DFT results

crystal, symmetry, case, method, result
hexagonal Au1 Mg1 Zr1, No. 189, -, r2SCAN meta-GGA, reflectance (λ = 450 nm) 50 %; reflectance (λ = 550 nm) 56 %; reflectance (λ = 633 nm) 60 %; reflectance (λ = 650 nm) 61 %
hexagonal As2 Ni1 Tm2, No. 194, -, r2SCAN meta-GGA, bulk elastic modulus 107 GPa
rhombohedral La4 P2 Te1, No. 166, -, r2SCAN+rVV10, layer exfoliation energy 78.1 meV Å⁻²; E_exf 177 meV per atom; density of states D(EF) of the free-standing layer 0.81 per eV per atom; single-layer work function Φ 3.21 eV; monolayer total magnetic moment 2.16 μB per formula unit
trigonal S3 Se3 Sn2 V1, No. 156, under 1 GPa, rVV10, mean atomic volume 22.8 Å3/atom
orthorhombic Al3 Nb12 Ta1, No. 47, -, r2SCAN meta-GGA, unscreened plasma frequency 2.95 eV; root mean square (RMS) electron velocity on the Fermi surface 2.33 ×10⁵ m/s; bulk resistivity × electron mean free path 14.4 ×10⁻¹⁶ Ω m²; lowest plasma frequency ωp 2.86 eV; largest principal plasma frequency 3.08 eV; resistivity × MFP along the best axis 13.3 ×10⁻¹⁶ Ω m²
Zn3SnS4, I-42m, -, r2SCAN meta-GGA, enthalpy of formation -0.70 eV per atom
cubic Ge1 Mg6 O8, No. 225, -, TASK, CBM effective mass 0.45 m0
monoclinic Nb1 O8 P2 Rb1, No. 14, -, r2SCAN meta-GGA, shear modulus G 20.8 GPa; tensile modulus 51.9 GPa; Poisson ratio (ν) 0.25; mass density 3.27 g/cm³; bulk modulus B 34.1 GPa; elastic anisotropy index Aᵁ 1.3
alpha-SnO, No. 129, -, HSE06 with spin–orbit coupling, "intrinsic a-axis thermopower at 300 K -426 μV/K; intrinsic a-axis thermopower at 600 K -240 μV/K; intrinsic a-axis thermopower at 900 K -181 μV/K; Sc (undoped, 300 K) -96 μV/K; Sc (undoped, 600 K) -41 μV/K; Sc (undoped, 900 K) -25 μV/K"
YbFe6Ge6, P6/mmm, -, r2SCAN meta-GGA, reflectance dip wavelength 440 nm; reflectance at the local minimum of the reflection spectrum 46 %
monoclinic C3 Ge3 Mo2 V4, No. 15, -, r2SCAN meta-GGA, mean atomic volume 12.2 Å3/atom
PbZrO3, Cm, -, r2SCAN meta-GGA, theoretical Eg (nonpolar reference) 2.55 eV
orthorhombic Ca1 O3 Zr1, No. 63, -, r2SCAN meta-GGA, average phonon frequency of the Ca atoms 212 cm-1; average phonon frequency of the Zr atoms 225 cm-1; average phonon frequency of the O atoms 410 cm-1
monoclinic Ca1 Ir2 O9 Sr3, No. 14, -, r2SCAN meta-GGA, T_Curie 242 K; mean-field ordering temperature 588 K; Curie–Weiss temperature 588 K; magnon bandwidth 304 meV
trigonal Bi1 Cl6 Li1 Pb1, No. 163, -, r2SCAN+rVV10, E_above_hull 25 meV per atom; atomisation energy per atom 3.16 eV per atom; mass density 4.32 g/cm³; ΔHf (incl. SOC) -1.397 eV per atom
orthorhombic Mo1 Ta1 Zr1, No. 74, -, r2SCAN meta-GGA, mean net atomic charge of Zr from Bader analysis 1.32 e; mean net atomic charge of Ta from Bader analysis -0.29 e; mean net atomic charge of Mo from Bader analysis -1.03 e